Ca2ThPuN4 [P2/m] by r2SCAN → distance to the next valence band of its spin 0.13 eV
Rb3Rh2O4 [Cmcm] by r2SCAN → distance to the next valence band of its spin 0.00 eV
Nb3AtBr7 [P3m1] by r²SCAN+rVV10 → distance to the next valence band of its spin 0.60 eV
MnGaPaO5 [C2/c] by r²SCAN+U → distance to the next valence band of its spin 0.11 eV